{"compound": "LuNi₄Cd", "space_group": "F4̄3m", "system": "(100) facet, outermost layer half a plane of Lu, subsurface 2 Ni", "method": "DFT-r2SCAN", "electron work function [eV]": 3.41}
{"compound": "La₆Pt₄Sn", "space_group": "Cmcm", "method": "DFT-r2SCAN", "5d-projected electron count per La site in the occupied bands": 2.0, "occupied La 5d band center relative to the Fermi level [eV]": -2.50, "4f-projected electron count per La site in the occupied bands": 0.2, "occupied La 4f band center relative to the Fermi level [eV]": -2.38, "5d-projected electron count per Pt site in the occupied bands": 8.9, "occupied Pt 5d band center relative to the Fermi level [eV]": -3.65}